Simulation summary

compound  symmetry  theory  change in the lowest direct HSE06 energy gap per unit volumetric strain [eV]
orthorhombic LiNaRb2Te2  Pccm, No. 49  HSE06 under pressure (with r2SCAN+rVV10's cells and pressures)  -3.59
orthorhombic GaK2NaP2  Ibam, No. 72  HSE06 under pressure (with r2SCAN+rVV10's cells and pressures)  -5.34